First-principles data

## Rb₂AgAsS₄ (space group P1̄)
HSE06 results
theoretical electronic band gap: 2.67 eV